Computed values

compound, symmetry, system, method, remark, result, measured
3C-carborundum, -, N incorporated on the C sublattice, DD-RSH-CAM, further charges may be stable, (+/0) charge transition level below the CBM 0.04 eV, "SiC (3C, F-43m): defect level below the conduction band 0.0565 eV (for N, donor)"
BaAs2O6, C2/c, "N incorporated on the O sublattice, Wyckoff position 8f (0.18, 0.38, 0.04)", r2SCAN with HSE06 band edges, -, (3+/2+) charge transition level below the CBM 4.57 eV; (0/-) charge transition level above the VBM 2.25 eV; (0/-) charge transition level below the CBM 2.75 eV, -